Calculated properties

Q: What does HSE06 give for Br6Li2Pa (space group P-31m, trigonal)?
A: The computed layer band gap is 3.36 eV.

Task: estimate the r2SCAN+rVV10 result for Au2S3Si (space group Pnnm, orthorhombic).
Answer: computed layer band gap 2.35 eV, computed layer least direct gap 2.41 eV and computed layer band gap with spin-orbit coupling 2.21 eV

Q: What does HSE06 give for IrPS3Se (space group C2/m, monoclinic)?
A: The computed layer band gap is 2.52 eV.

Q: What does HSE06 give for Br6HfNa2 (space group P-31m, trigonal)?
A: The computed layer band gap is 4.74 eV.